First-principles data

formula & symmetry & case & theory & remark & result \\
\hline
NiFe3Sn2(PO4)6 & R3 & - & HSE & - & magnitude of the largest Fe magnetic moment within atomic spheres 3.98 μ_B; magnitude of the largest Ni magnetic moment within atomic spheres 1.73 μ_B; magnitude of the largest O magnetic moment within atomic spheres 0.10 μ_B \\
Zn4BeS5 & I-4m2 & interstitial S & r2SCAN with HSE06 band edges & - & E(2-/-) - E_VBM 3.26 eV; E_CBM - E(2-/-) 0.50 eV \\
NiCrV₂ & #123 & - & r²SCAN & - & ω_p 3.67 eV; RMS Fermi velocity 3.40 ×10⁵ m/s; ρ·λ 13.4 ×10⁻¹⁶ Ω m²; smallest intraband plasma frequency 3.26 eV; maximum plasma energy ħω_p 3.86 eV; figure of merit ρλ along the optimal transport axis 11.9 ×10⁻¹⁶ Ω m² \\
C₂₄H₁₂Cl₆ & #2 & - & rVV10 & - & enthalpy of formation -0.04 eV/atom \\
Ga₀.₆₃₃In₀.₃₆₇N & #186 & substitutionally disordered alloy & HSE & - & calculated E_g (with SOC) 1.98 eV; calculated band-gap bowing 1.29 eV \\
Bi₃Ca₂ & #71 & - & r2SCAN+rVV10 & - & calculated bandgap 0.00 eV \\
amorphous Ge₂₅Se₇₅ & - & - & r2SCAN+rVV10 & a learned potential made the glass; this method failed its lab check; its conductivities tend to be low & thermal conductivity at 100 K from Allen-Feldman theory 0.126 W m-1 K-1; thermal conductivity at 150 K from Allen-Feldman theory 0.135 W m-1 K-1; thermal conductivity at 200 K from Allen-Feldman theory 0.139 W m-1 K-1; thermal conductivity at 250 K from Allen-Feldman theory 0.142 W m-1 K-1; thermal conductivity at 400 K from Allen-Feldman theory 0.144 W m-1 K-1; thermal conductivity at 500 K from Allen-Feldman theory 0.145 W m-1 K-1 \\
trigonal MgO₂H₂ (0001)/cubic BeTe (111)B junction, lattice match 2 & - & - & r2SCAN+rVV10 with HSE06 band edges & - & hole barrier from MgO₂H₂ into BeTe -5.16 eV; electron barrier from BeTe into MgO₂H₂ -1.00 eV \\
rock-salt aluminum nitride & - & substitutional Tm on the Al site & r2SCAN with HSE06 band edges & - & zero-phonon line for hole capture in charge state -1 5.83 eV; lattice relaxation energy for hole capture by the -1 charge state 0.71 eV; mean energy of the phonons coupled to hole capture by a centre of charge -1 101 meV; HR factor S, lower limit (h⁺ capture, charge state -1) 7.0; classical activation energy for non-radiative capture of a hole by the defect with charge -1 9.24 eV; PL peak position for radiative hole capture by the -1 charge state 5.12 eV \\
Nb5WMo4 & P4/mmm & (101) surface, 12.5 Å film & rev-vdW-DF2 & doubtful: it includes the strain energy of another functional's geometry & surface energy per unit area 3.40 J/m^2 \\
V2MoGe6 & C222 & - & r²SCAN & - & calculated bandgap 0.00 eV \\
Ni₄BaO₈ & #166 & substitutional Co on the Ni site (site 1 of 2), Co doping level: 6.25% & MS-PBEl & - & density of electronic states g(E) within roughly 0.4 eV on either side of the Fermi level 0.466 states/eV per atom; spin polarization near E_F 82.89 %; net spin magnetization integrated over the cell 7 μ_B; max. atomic spin moment m_s 1.069 μ_B \\
BiYSe₃ & #11 & Bi-site vacancy & r2SCAN+rVV10 with HSE06 band edges & - & E(-/+) - E_VBM 0.65 eV; E_CBM - E(-/+) 1.27 eV; E(3-/-) - E_VBM 0.87 eV; E_CBM - E(3-/-) 1.05 eV \\
cuprite cuprous oxide & - & complex formed by substitutional Cl on the O site and substitutional N on the O site & r²SCAN & Cl_O–N_O(-1) has rearranged away from the named sites; Cl_O–N_O can rearrange into a lower defect & binding energy of the complex ((Cl_O–N_O)⁻ from Cl_O⁰ + N_O⁻, positive = bound) 0.49 eV \\
Ag3FeV2O8 & C2/c & - & r2SCAN+U & - & largest on-site spin moment (sphere-integrated) 4.00 μ_B; E(best non-AM order) − E(best AM order) -2.8 meV per magnetic atom \\
TaTbBa₂O₆ & #225 & - & HSE & 4f levels left out & calculated bandgap 4.96 eV \\